First-principles data

NaO3At in R3c was studied in PBEsol0, where its unit cell volume (hexagonal axes, Z = 6) equals 439.7 Å³.
Within DFT (LDA), orthorhombic H5NCl2 in Imm2, No. 44 is found to have a unit cell volume of 198.9 Å³ and a number of formula units Z of 2.
Within r²SCAN+rVV10, tetragonal LuBi2O4Cl in P4/mmm, No. 123 is found to have a unit cell volume of 128.9 Å³, a number of formula units Z of 1 and a volume per atom of 16.11 Å³.
monoclinic Rb2CaZn2Se4 in C2/m, No. 12 was studied in DFT (PBEsol), where its unit cell volume (Z = 2) equals 489.4 Å³ and its volume per atom equals 27.19 Å³.
Within hybrid DFT (HSE06), brannerite-type MgV2O6 in C2/m, No. 12 (remark: it relaxed far from the starting structure) is found to have a unit cell volume (Z = 2) of 238.3 Å³ and a volume per atom of 13.24 Å³.
PdSi2 in Fm-3m was studied in DFT (r2SCAN), where its unit cell volume (Z = 4) equals 191.8 Å³ and its volume per atom equals 15.98 Å³.
rhombohedral MgSc4Ag2Zn in R-3m, No. 166 was studied in r²SCAN+D3(BJ), where its unit cell volume (hexagonal axes) equals 475.9 Å³ and its number of formula units Z equals 3.
rhombohedral Y2AsO in R-3m, No. 166 was studied in DFT (r2SCAN), where its unit cell volume (hexagonal axes) equals 226.7 Å³ and its number of atoms in the cell equals 12.
Within DFT (PBEsol), rhombohedral In5N3As2 in R3m, No. 160 is found to have a unit cell volume (hexagonal axes) of 597.0 Å³, a number of formula units Z of 3 and a volume per atom of 19.90 Å³.
Within DFT (r2SCAN), orthorhombic Y2Ru3Ge5 in Ibam, No. 72 is found to have a unit cell volume of 701.2 Å³ and a number of formula units Z of 4.
Within DFT (r2SCAN), CuAu-ordered GaAlN2 in P-4m2, No. 115 is found to have a unit cell volume of 43.64 Å³, a number of formula units Z of 1 and a volume per atom of 10.91 Å³.
witherite (BaCO3) was studied in rev-vdW-DF2, where its unit cell volume equals 302.4 Å³, its number of atoms in the cell equals 20 and its volume per atom equals 15.12 Å³.
Within DFT (PBEsol), monoclinic CsIn5S8 in C2/m, No. 12 is found to have a unit cell volume of 664.3 Å³, a number of atoms in the cell of 28 and a volume per atom of 23.72 Å³.
Within EAM (force field), tetragonal Cu4Al in I4/m, No. 87 is found to have a unit cell volume (Z = 2) of 128.9 Å³.
defect stannite ZnIn2Se4 in I-42m was studied in MACE-MPA-0 (machine-learned potential), where its unit cell volume equals 403.8 Å³, its number of atoms in the cell equals 14 and its volume per atom equals 28.84 Å³.
monoclinic HfZrTiNiPd3As4 in Pm, No. 6 was studied in DFT (r2SCAN), where its unit cell volume equals 187.6 Å³ and its number of formula units Z equals 1.
orthorhombic NaScSnO4 in Pmc2_1, No. 26 was studied in DFT (r2SCAN), where its unit cell volume (Z = 4) equals 334.0 Å³.
Within mBEEF, tetragonal Ca2SSe in P-4m2, No. 115 is found to have a unit cell volume of 136.3 Å³ and a number of formula units Z of 1.
LiNbO3-type ZnSnO3 was studied in DFT (r2SCAN), where its unit cell volume (hexagonal axes, Z = 6) equals 339.1 Å³ and its volume per atom equals 11.30 Å³.
Within DFT (PBE), cubic LiMgPtSn in F-43m, No. 216 is found to have a unit cell volume (16 atoms) of 274.2 Å³ and a volume per atom of 17.14 Å³.
Co2VSi in Fm-3m was studied in DFT (r2SCAN), where its unit cell volume (Z = 4) equals 178.2 Å³.
trigonal Ge3S4Se2 in P3m1, No. 156 was studied in rVV10, where its unit cell volume equals 193.7 Å³ and its number of atoms in the cell equals 9.
Within DFT (LDA), monoclinic In3AlN4 in Cm, No. 8 is found to have a unit cell volume of 443.0 Å³ and a number of formula units Z of 4.
Hf3Al3C5 in P63/mmc was studied in DFT (r2SCAN), where its unit cell volume equals 260.9 Å³ and its number of formula units Z equals 2.